Simulation summary

| compound | symmetry | system | functional | result |
|---|---|---|---|---|
| TiO2(B) | C2/m | at 300 K | DFT (r2SCAN) | phonon frequency below which 50% of the heat is carried 77 cm⁻¹; phonon frequency below which 90% of the heat is carried 297 cm⁻¹ |
| AgCu$_{7}$ | No. 225 | - | PET-OMat-S (machine-learned potential) | shear modulus (VRH average) 41.71 GPa; E$_{VRH}$ 113.3 GPa; stiffness matrix element C11 161.4 GPa; stiffness matrix element C12 119.2 GPa; stiffness matrix element C44 65.64 GPa; ν (Hill average) 0.358 |